DFT results

Formula, Space group, System, Method, Remark, Result
Ir₃Zn, "Pmmm, #47", -, SevenNet-0 (machine-learned potential), -, softest optical mode frequency at q = 0 (negative if unstable) 67.50 cm⁻¹
3R-molybdenum diselenide, -, -, DFT-LDA, -, softest optical mode frequency at q = 0 (negative if unstable) 168.6 cm⁻¹
CrRuGa, P3m1, -, GGA-PBEsol, doubtful, softest optical mode frequency at q = 0 (negative if unstable) 79.56 cm⁻¹
Li₄Sr₃SnPbN₆, "Cm, #8", cell parameters taken from Li₄Sr₃SnGeN₆, r2SCAN meta-GGA, -, softest optical mode frequency at q = 0 (negative if unstable) 10.36 cm⁻¹; average ε∞ 5.866; direction-averaged n(0) 2.422